According to r²SCAN, TaPd2Pt in I4/mmm has an interband contribution to ε2 at 3 eV of 38 and an interband contribution to ε2 at 5 eV of 9.3.
According to r2SCAN+U+rVV10, LiTiI4 in P2/m has a magnitude of the Ti spin magnetic moment with spin-orbit coupling of 0.97 μ_B and a net spin magnetisation including spin-orbit coupling of 1.00 μB per formula unit.
At the r²SCAN level, zirconium dodecaboride in Fm-3m (at 300 K) shows an ω at 50% κph accumulation of 277 1/cm and an ω at 90% κph accumulation of 586 1/cm.
At the DD-RSH-CAM level, hydrogen at an interstitial site in alpha-zinc pyrovanadate shows a (+1/0) CTL above the VBM of 2.59 eV and a (+1/0) CTL below the CBM of 3.22 eV.
According to r²SCAN, Bi2O3 in Pbcn has a Bader partial charge averaged over Bi sites of 1.86 e and a Bader partial charge averaged over O sites of -1.24 e.
According to r²SCAN, Cs2SiAsP in Ima2 has a volume of 34.8 Å^3/atom.
According to PET-OMAD-S (machine-learned potential), Li2Ta2Se3S in P3m1 (remark: without LO-TO splitting) has a highest phonon wavenumber at q = 0 (without LO–TO splitting) of 362 1/cm.
At the r²SCAN level, Hf4CuSi4 in C2/m shows a real permittivity ε′ at 633 nm of 4.4 and a dielectric loss factor ε″ at 633 nm wavelength of 20.
At the r²SCAN level, Ba2MgSn7 in P-4m2 shows a L* of 83, a redness (a*) of -1, a CIE b* of 1 and a C*ab of 2.
At the r2SCAN+rVV10 with HSE06 band edges level, a BiOBr/SnS2 heterobilayer shows a conduction band offset Ec(BiOBr) − Ec(SnS2) of 0.058 eV.
At the r2SCAN with HSE06 band edges level, Cu on Hg's site in CuHg2BS4 in I-4 (site 2b at 0 0 0.5) (remark: further charges may be stable) shows a number of unpaired electrons in the 0 charge state of 1 and a number of unpaired electrons in the -1 charge state of 0.00.
At the r²SCAN level, TiRhAs in Pnma shows an interband contribution to ε2 at 0.5 eV of 41, an interband contribution to ε2 at 0.75 eV of 33, an interband contribution to ε2 at 1 eV of 39, an interband contribution to ε2 at 1.25 eV of 43, an interband contribution to ε2 at 1.5 eV of 31 and an interband contribution to ε2 at 2 eV of 26.
At the r²SCAN level, Ca2Pd3Bi2 in C2/m shows a Bader partial charge averaged over Ca sites of 1.40 e, a Bader partial charge averaged over Pd sites of -0.68 e and a Bader partial charge averaged over Bi sites of -0.37 e.
At the r2SCAN with HSE06 band edges level, an oxygen vacancy in SrHg2O2Cl2 in P21/c (site 4e at 0.15 0.68 0.73) (remark: further charges may be stable) shows a (+2/0) CTL above the VBM of 1.33 eV and a (+2/0) CTL below the CBM of 1.76 eV.
At the PBEsol level, Nb2WMo2 in I4/mmm shows a calculated VBM–CBM gap of 0.00 eV.
According to r²SCAN, the (010) surface of Fe2PtNi4 in Cm (6.4 Å film) has a γ_surf of 2.29 J/m2.
At the r²SCAN level, Y8AuIn3 in P63mc shows a density of states at the Fermi level with spin-orbit coupling of 0.75 per eV per atom.
At the r2SCAN+rVV10 with HSE06 band edges level, interstitial H in InGa2As3 in Cc (in the growth that favours it most) shows a formation energy with the Fermi level at midgap of 1.84 eV.
At the r²SCAN level, Sr2Ir4Sn3Ge in P-4m2 shows an electric field gradient Vzz at Sr of 1.42 ×10²¹ V/m², a ηQ(Sr) of 0.20, a modulus of the strontium nuclear quadrupole coupling e²Qq/h of 10.5 MHz, a highest nuclear quadrupole resonance frequency of strontium of 1.74 MHz, an electric field gradient Vzz at Ge of -5.00 ×10²¹ V/m² and a ηQ(Ge) of 0.00.
According to r²SCAN, CaY4S4 in C2/m has an Y 4d electron count per atom (filled states) of 2.1, a S 3p electron count per atom (filled states) of 4.8 and an occupied S 3p band centre relative to EF of -5.19 eV.
According to r²SCAN, Mn2GaCr3Se8 in R-3m has a ΔEf of -0.84 eV atom⁻¹.
At the TASK level, Y2CrCo2Al in C2/m shows a N(E) within ~0.4 eV of EF of 0.808 states/eV per atom, a spin polarization near the Fermi level of -25.29 % and a largest single-site spin moment (m_max) of 3.485 μ_B.
At the r2SCAN+rVV10 with HSE06 band edges level, Fm-3m Al(111) on P3221 SiO2(01-11) (remark: this method failed a lab check: a barrier's change between two metals on one substrate) shows an n-type Schottky barrier height of 3.83 eV and a p-type Schottky barrier height of 4.03 eV. When Al on SiO2 (amorphous) is measured, the Schottky barrier for electrons is 3.2 eV (film, 300 K, photoelectric threshold, metal into oxide, internal photoemission).
According to r²SCAN, MgTa2Ir3Sb3 in Cc has a distance to the convex hull of 0.0 meV per atom, a cohesive energy (E_coh) of 5.84 eV atom⁻¹, a D_calc of 12.27 g/cm^3 and a ΔHf (incl. SOC) of -0.649 eV atom⁻¹.
According to EAM (force field), CoPt3Fe12 in P4/mmm (remark: doubtful: it relaxed to a cell whose proportions differ from the given one's by over 8%) has a frequency of the lowest Γ-point optical mode (negative values denote imaginary frequencies) of 83.49 1/cm.
At the HSE06 level, RuPb2 in I4/mcm shows a volume of 21.4 Å^3/atom.
At the DD-RSH-CAM level, C7H6N4O in P-1 shows a calculated smallest direct gap of 5.026 eV.
At the PBEsol level, TaNb2Mo3 in P4/mmm shows an incompressibility of 238 GPa.
According to r2SCAN+SOC, K2PdI2Br2 in Pmm2 has a band gap Eg including spin-orbit coupling (r2SCAN) of 0.92 eV.
According to HSE06, phosphorus hopping between interstitial positions in titanium dioxide (rutile, q = +5) (remark: In r2SCAN a form with the displaced host atom further from the guest, or the host further rearranged, lies up to 0.5 eV below the lowest compact form; this method missed its lab check) has a migration barrier along [0 0 1] of 0.68 eV.
At the r2SCAN+rVV10 with HSE06 band edges level, zirconium replacing lanthanum in SrLaAgSe2S in Cmcm (remark: further charges may be stable) shows a number of unpaired electrons in the +1 charge state of 0.00 and a number of unpaired electrons in the 0 charge state of 1.
According to r2SCAN+rVV10 with HSE06 band edges, a selenium-on-silicon antisite in silicon diselenide in P21/c (site 4e at 0.34 0.15 0.72) has a zero-phonon line energy E_ZPL for capture of a hole by the defect with charge -1 of 1.99 eV, a lattice relaxation energy for hole capture by the -1 charge state of 0.70 eV, an average phonon energy ⟨ħω⟩ for hole trapping at a defect of charge -1 of 19 meV, a Huang–Rhys factor (lower bound) for hole capture in the -1 charge state of 36.3, a classical activation barrier to radiationless hole capture at a centre of charge -1 of 0.60 eV and a peak photon energy emitted if hole capture by the -1 charge state is radiative of 1.29 eV.